Computed values

Q: What does r2SCAN meta-GGA give for PtCd (P4/mmm) (remark: metallic, and in good metals electrons carry most of the heat)?
A: The electronic heat conductivity λ_e at 300 K by the Wiedemann–Franz–Lorenz law is 200 W m-1 K-1, the ratio of bulk to shear moduli (K/G) is 2.96, the P-wave velocity V_P is 3.92 km s⁻¹, the S-wave velocity V_S is 1.89 km s⁻¹, the average speed of sound is 2.13 km s⁻¹, the θ_Debye is 246 K and the glass limit of κ_lat is 0.65 W m-1 K-1.